Simulation summary

Calculations on MgZr₂ScN (P4/mmm) (ε_biax = +1.6% in the (001) plane) with hybrid DFT (HSE06) yield a lowest optical phonon at the zone centre (negative if imaginary) of 182.6 cm⁻¹.
With DFT (r2SCAN), we obtain for Ga₃LiSc₂ (P3m1) a lowest optical phonon at the zone centre (negative if imaginary) of 123.5 cm⁻¹.
Calculations on RbLi2YCl6 (R-3) (+3.6% shear strain between [0001] and [1-100]) with DFT (r2SCAN) yield a lowest optical phonon at the zone centre (negative if imaginary) of 42.47 cm⁻¹.
With DFT (LDA), we obtain for boron nitride (BN) (F4̄3m) (+0.75% shear deformation between [110] and [001]) a lowest optical phonon at the zone centre (negative if imaginary) of 1067 cm⁻¹.
With HISS, we obtain for Ga₂ScLa (P4/mmm) (ε_[001] = -0.5%, uniaxial) a lowest optical phonon at the zone centre (negative if imaginary) of 86.70 cm⁻¹.
Calculations on indium orthoniobate (InNbO₄) (Cmcm) with DFT (r2SCAN) yield a lowest optical phonon at the zone centre (negative if imaginary) of 110.8 cm⁻¹, a mean electronic relative permittivity of 3.632 and a long-wavelength refractive index (mean over directions) of 1.906.
With DFT (r2SCAN), we obtain for Pb₈S₃Se₄Te (R3m) a lowest optical phonon at the zone centre (negative if imaginary) of 17.32 cm⁻¹.
Calculations on Cu₃Ni₂Mg (P6/mmm) with HSE12s yield a lowest optical phonon at the zone centre (negative if imaginary) of -46.83 cm⁻¹.
With hybrid DFT (HSE06), we obtain for In5P2As3 (Cm) (at 1.5 GPa) a lowest optical phonon at the zone centre (negative if imaginary) of 52.16 cm⁻¹.
With rVV10, we obtain for Pt₂HfSSe₅ (P3m1) (same cell size and shape as TiPt₂SSe₅) a lowest optical phonon at the zone centre (negative if imaginary) of 26.54 cm⁻¹.
With r²SCAN+D3(BJ), we obtain for hexagonal gallium monotelluride (P6₃/mmc) (ε_[11̄00] = +1.2%, uniaxial) a lowest optical phonon at the zone centre (negative if imaginary) of 16.10 cm⁻¹.
Calculations on RhAgCaH₆ (F4̄3m) with PET-OMAD-S (machine-learned potential) yield a lowest optical phonon at the zone centre (negative if imaginary) of 81.86 cm⁻¹.
Calculations on Cd₇S₂Se₂Te₃ (R3m) (same cell size and shape as Hg₇S₂Se₂Te₃) with PET-OMat-S+D3(BJ) (machine-learned potential) yield a lowest optical phonon at the zone centre (negative if imaginary) of 15.44 cm⁻¹.
Calculations on IBr3 (P-1) with DFT (LDA) yield a lowest optical phonon at the zone centre (negative if imaginary) of 34.87 cm⁻¹.
With hybrid DFT (HSE06), we obtain for Cu₂Ba (P6/mmm) (same cell size and shape as BaAu₂) a lowest optical phonon at the zone centre (negative if imaginary) of 60.41 cm⁻¹.
Calculations on ordered In₀.₅Al₀.₅N (R3̄m) (at p = 6 GPa) with DFT (r2SCAN) yield a lowest optical phonon at the zone centre (negative if imaginary) of 201.5 cm⁻¹ and a lattice thermal conductivity across the c axis at 300 K of 17.31 W/(m K).
Calculations on FeRb₂Se₂ (Ibam) with PET-OMat-S (machine-learned potential) yield a lowest optical phonon at the zone centre (negative if imaginary) of 46.89 cm⁻¹.
With DFT-PBEsol, we obtain for CoCu₂Ba₂O₂S₂ (I4/mmm) a lowest optical phonon at the zone centre (negative if imaginary) of 75.48 cm⁻¹.
With DFT-PBEsol, we obtain for MgYCu4 (F-43m) (on the lattice of MgYCo4) a lowest optical phonon at the zone centre (negative if imaginary) of 137.1 cm⁻¹.
Calculations on Li₆KAsO₆ (R3̄m) with DFT-PBEsol yield a lowest optical phonon at the zone centre (negative if imaginary) of 112.4 cm⁻¹, a mean electronic relative permittivity of 3.296, a mean lattice thermal conductivity at 300 K of 9.178 W/(m K), a lattice thermal conductivity across the c axis at 300 K of 9.199 W/(m K), a lattice thermal conductivity along the c axis at 300 K of 9.134 W/(m K) and a mean lattice thermal conductivity at 300 K with a single isotope of each element of 9.311 W/(m K).
Calculations on PdMo₂Si₃ (Amm2) with SevenNet-l3i5 (machine-learned potential) yield a lowest optical phonon at the zone centre (negative if imaginary) of 46.43 cm⁻¹.
Calculations on Lu₂Ba₃Se₆ (I4/mmm) with DFT (r2SCAN) yield a lowest optical phonon at the zone centre (negative if imaginary) of 26.64 cm⁻¹, a mean electronic relative permittivity of 5.325 and a long-wavelength refractive index (mean over directions) of 2.308.
With DFT (r2SCAN), we obtain for InAg₃Sr₂ (Cm) a lowest optical phonon at the zone centre (negative if imaginary) of 61.42 cm⁻¹.
With DFT-PBEsol, we obtain for Ga3AlP2Sb2 (R3m) a lowest optical phonon at the zone centre (negative if imaginary) of 38.81 cm⁻¹.
With hybrid DFT (HSE06), we obtain for CrNb₆ (C2/m) (ε_[100] = +1%, uniaxial) a lowest optical phonon at the zone centre (negative if imaginary) of 84.19 cm⁻¹.
With DFT (r2SCAN), we obtain for V₂WC₂ (R3̄m) a lowest optical phonon at the zone centre (negative if imaginary) of 163.2 cm⁻¹.
With HSE06+D3, we obtain for SnLi₂I₆ (R3̄) a lowest optical phonon at the zone centre (negative if imaginary) of 46.15 cm⁻¹.
Calculations on AgInSSe (I212121) with DFT (r2SCAN) yield a lowest optical phonon at the zone centre (negative if imaginary) of 18.52 cm⁻¹, a mean lattice thermal conductivity at 300 K of 0.805 W/(m K) and a mean lattice thermal conductivity at 300 K with a single isotope of each element of 0.808 W/(m K).
With r²SCAN+rVV10, we obtain for AlB2N3 (Cm) (at 10 GPa) a lowest optical phonon at the zone centre (negative if imaginary) of 152.5 cm⁻¹, a mean lattice thermal conductivity at 300 K of 181.0 W/(m K) and a mean lattice thermal conductivity at 300 K with a single isotope of each element of 189.8 W/(m K).
Calculations on BaSrNI (P6̄m2) with PBEsol+D3(BJ) yield a lowest optical phonon at the zone centre (negative if imaginary) of 37.54 cm⁻¹.
Calculations on RbKLi2Se2 (P4mm) with MACE-MPA-0 (machine-learned potential) yield a lowest optical phonon at the zone centre (negative if imaginary) of 76.41 cm⁻¹.
Calculations on NbFe2In (Fm-3m) (+2% biaxial strain in the (110) plane) with MACE-MPA-0 (machine-learned potential) yield a lowest optical phonon at the zone centre (negative if imaginary) of 148.9 cm⁻¹.